r²SCAN predicts that LuY$_{2}$Fe$_{3}$Al$_{3}$ [R$\bar{3}$m] has a unit cell volume (hexagonal axes, 54 atoms) of 977.9 Å³. r²SCAN predicts that CaY$_{7}$Si$_{8}$Te$_{24}$ [R3] has a unit cell volume (hexagonal axes, 120 atoms) of 4176 Å³. r²SCAN gives KNi$_{2}$S$_{2}$ [I4/mmm] a conventional cell volume (10 atoms) of 180.5 Å³. revPBE+D3 gives Rh2VSn [I4/mmm] a cell volume of 117.1 Å³ and a number of formula units Z of 2. LDA gives La$_{2}$ScAu [P4mm] a unit cell volume of 101.6 Å³, a number of atoms in the cell of 4 and a volume per atom of 25.41 Å³. SOGGA predicts that wurtzite mercury selenide [P6$_{3}$mc] has a cell volume V of 114.6 Å³, a number of atoms in the cell of 4 and a volume per atom of 28.66 Å³. r²SCAN predicts that SrYAuS$_{3}$ [C2/m] has a unit cell volume of 556.4 Å³, a number of formula units Z of 4 and a volume per atom of 23.18 Å³. PBEsol gives TaZrN [P31m] a cell volume V of 127.7 Å³ and a number of formula units Z of 3. r²SCAN predicts that CsTc$_{2}$As$_{2}$ [I4/mmm] has a volume of the unit cell of 240.4 Å³ and a number of atoms in the cell of 10. r²SCAN gives HgBeF4 [Cmcm] a unit cell volume (Z = 4) of 295.9 Å³. SevenNet-0 (machine-learned potential) predicts that SiAs$_{2}$O$_{7}$ [P6$_{3}$/m] has a cell volume V of 268.3 Å³, a number of formula units Z of 2 and a volume per atom of 13.42 Å³. PBEsol gives RhCo$_{2}$ [P$\bar{3}$m1] a volume of the conventional unit cell of 69.86 Å³ and a number of atoms in the cell of 6. r²SCAN gives CaCdGa$_{3}$ [I$\bar{4}$m2] a unit cell volume (10 atoms) of 209.0 Å³. r²SCAN predicts that silver thiocyanate (AgSCN) [P6$_{3}$mc] has a cell volume V of 181.7 Å³ and a number of atoms in the cell of 8. r²SCAN predicts that YCu$_{3}$Ge$_{2}$ [Cmcm] has a volume of the conventional unit cell (Z = 12) of 1140 Å³ and a volume per atom of 15.83 Å³. SOGGA predicts that Sc2FeCuCo4C2 [I4/mmm] has a unit cell volume of 216.5 Å³, a number of atoms in the cell of 20 and a volume per atom of 10.82 Å³. PBEsol gives Mn$_{6}$ZnSnN$_{2}$ [P4/mmm] a cell volume V (Z = 1) of 107.5 Å³. r2SCAN+U gives La$_{2}$MgFeO$_{6}$ [P2$_{1}$/c] a volume of the unit cell (20 atoms) of 240.0 Å³ and a volume per atom of 12.00 Å³. r2SCAN+U gives VSe$_{2}$O$_{6}$ [P4cc] a unit cell volume (72 atoms) of 996.5 Å³. r²SCAN gives α-Sr$_{2}$VO$_{4}$ a unit cell volume (Z = 2) of 182.8 Å³ and a volume per atom of 13.06 Å³. r²SCAN predicts that Cu3BO3 [R-3c] has a conventional cell volume (hexagonal axes, Z = 6) of 491.0 Å³ and a volume per atom of 11.69 Å³. PET-OMat-S+D3(BJ) (machine-learned potential) predicts that Cd$_{3}$Hg$_{3}$SeTe$_{5}$ [Pmm2] has a unit cell volume of 407.1 Å³ and a number of formula units Z of 1. r2SCANh gives RbCaSb [P4/nmm] a unit cell volume of 246.6 Å³, a number of atoms in the cell of 6 and a volume per atom of 41.10 Å³. PBE predicts that InGa3O6 [R3] has a cell volume (hexagonal axes) of 325.1 Å³, a number of formula units Z of 3 and a volume per atom of 10.84 Å³.